Simulation summary

formula	space group	functional	remark	result
CrPSe₄	C2/m, #12	r2SCAN+rVV10	-	Neel temperature 58 K; mean field temperature 145 K; Curie Weiss temperature 145 K; magnon bandwidth 50 meV
RbVF₄	Cmmm, #65	r2SCAN+U	-	Neel temperature 38 K; mean field temperature 85 K; Curie Weiss temperature -90 K; magnon bandwidth 22 meV; fastest magnon speed 9.2 km/s; slowest magnon speed 0.94 km/s
Ti2Mn2RhIrGa2	P-4m2	r2SCAN	-	Neel temperature 484 K; mean field temperature 639 K; Curie Weiss temperature -809 K; magnon bandwidth 105 meV; fastest magnon speed 41 km/s
SrCaCuO2Br2	I4mm	r2SCAN	-	Neel temperature 216 K; mean field temperature 430 K; Curie Weiss temperature -271 K; magnon bandwidth 488 meV; fastest magnon speed 160 km/s
Sr₃Fe₂RhO₉	P3̄m1, #164	r2SCAN+U	-	Neel temperature 289 K; mean field temperature 646 K; Curie Weiss temperature -327 K; magnon bandwidth 112 meV; fastest magnon speed 18 km/s; slowest magnon speed 1.9 km/s
MnPd₃O₈	R3̄m, #166	r2SCAN	-	Neel temperature 48 K; mean field temperature 65 K; Curie Weiss temperature -65 K; magnon bandwidth 11 meV; fastest magnon speed 8.0 km/s; slowest magnon speed 4.3 km/s
CsMnScSe3	Cmcm	r2SCAN	-	Neel temperature 148 K; mean field temperature 315 K; Curie Weiss temperature -391 K; magnon bandwidth 38 meV; fastest magnon speed 23 km/s
La₂MnN₃	Immm, #71	r2SCAN	-	Neel temperature 299 K; mean field temperature 725 K; Curie Weiss temperature -754 K; magnon bandwidth 103 meV; fastest magnon speed 48 km/s; slowest magnon speed 2.5 km/s
Mn3OCl5	P-1	r2SCAN+U+rVV10	-	Neel temperature 31 K; mean field temperature 179 K; Curie Weiss temperature 29 K; magnon bandwidth 49 meV; fastest magnon speed 2.0 km/s
CuZn(OH)₃Cl	P2₁/m, #11	r2SCAN+U+rVV10	-	Neel temperature 3.6 K; mean field temperature 5.9 K; Curie Weiss temperature 0.85 K; magnon bandwidth 4.8 meV; fastest magnon speed 1.1 km/s; slowest magnon speed 0.24 km/s
Cr2C	Pnnm	r2SCAN	The state that began with all its spins parallel has lost its moments, and lies 76 meV per spin above this order in r2SCAN, which is far less than parallel spins do in the model. So its spins don't follow the model, and none of these values can be relied on	Neel temperature 1070 K; mean field temperature 1520 K; Curie Weiss temperature -1450 K; magnon bandwidth 449 meV; fastest magnon speed 110 km/s; slowest magnon speed 73 km/s
AgCdF₄	I4/mcm, #140	r2SCAN	-	Neel temperature 15 K; mean field temperature 20 K; Curie Weiss temperature -13 K; magnon bandwidth 12 meV; fastest magnon speed 7.1 km/s; slowest magnon speed 3.9 km/s
LaNiB₃O₇	Cmme, #67	r2SCAN+U	-	Neel temperature 13 K; mean field temperature 19 K; Curie Weiss temperature -20 K; magnon bandwidth 5.0 meV; fastest magnon speed 3.4 km/s; slowest magnon speed 1.2 km/s
NiRh₂F₁₂	P1̄, #2	r2SCAN+U+rVV10	-	Neel temperature 53 K; mean field temperature 90 K; Curie Weiss temperature -7.0 K; magnon bandwidth 32 meV; fastest magnon speed 4.9 km/s; slowest magnon speed 3.2 km/s
Li₂FeSnO₄	C2/c, #15	r2SCAN+U	-	Neel temperature 6.8 K; mean field temperature 10 K; Curie Weiss temperature -15 K; magnon bandwidth 1.9 meV; fastest magnon speed 0.97 km/s; slowest magnon speed 0.24 km/s
NaVH₃BP₂O₁₀	C2/c, #15	r2SCAN+U	-	Neel temperature 1.8 K; mean field temperature 2.9 K; Curie Weiss temperature -2.8 K; magnon bandwidth 0.78 meV; fastest magnon speed 0.50 km/s; slowest magnon speed 0.13 km/s
Cs₂TiI₅	I4mm, #107	r2SCAN+U+rVV10	-	Neel temperature 0.75 K; mean field temperature 1.6 K; Curie Weiss temperature -4.4 K; magnon bandwidth 1.6 meV; fastest magnon speed 1.2 km/s; slowest magnon speed 0.27 km/s
V₂SbO₆	P4₂nm, #102	r2SCAN+U	-	Neel temperature 53 K; mean field temperature 95 K; Curie Weiss temperature 59 K; magnon bandwidth 76 meV; fastest magnon speed 2.8 km/s; slowest magnon speed 2.1 km/s
YIrO₄	P2₁/c, #14	r2SCAN	-	Neel temperature 244 K; mean field temperature 470 K; Curie Weiss temperature 189 K; magnon bandwidth 265 meV; fastest magnon speed 29 km/s; slowest magnon speed 14 km/s
Li3Ni2CoO6	C2/m	r2SCAN+U	-	Neel temperature 44 K; mean field temperature 57 K; Curie Weiss temperature 24 K; magnon bandwidth 48 meV; fastest magnon speed 7.1 km/s; slowest magnon speed 4.5 km/s
CuSn(BO₃)₂	P1̄, #2	r2SCAN+U	-	Neel temperature 4.2 K; mean field temperature 6.0 K; Curie Weiss temperature -0.17 K; magnon bandwidth 4.6 meV; fastest magnon speed 1.3 km/s; slowest magnon speed 0.61 km/s
RbMn₂Cl₅	Cmcm, #63	r2SCAN+U+rVV10	-	Neel temperature 29 K; mean field temperature 66 K; Curie Weiss temperature -38 K
Ba₂SrFe₂O₆	I4/mmm, #139	r2SCAN	-	Neel temperature 385 K; mean field temperature 746 K; Curie Weiss temperature -716 K; magnon bandwidth 83 meV; fastest magnon speed 35 km/s
VZn	P4/mmm, #123	r2SCAN	The state that began with all its spins parallel has lost its moments, and lies 176 meV per spin above this order in r2SCAN, which is far less than parallel spins do in the model. So its spins don't follow the model, and none of these values can be relied on	Neel temperature 1180 K; mean field temperature 1550 K; Curie Weiss temperature -1340 K; magnon bandwidth 530 meV; fastest magnon speed 120 km/s